{"formula": "L10 NiCu", "sg": "P4/mmm", "xc": "DFT (LDA)", "remark": "doubtful: it includes the strain energy of another functional's geometry", "formation energy [eV/atom]": 0.04}
{"formula": "Sr2LaN2", "sg": "P-3m1", "xc": "optB86b-vdW", "formation energy [eV/atom]": -1.00}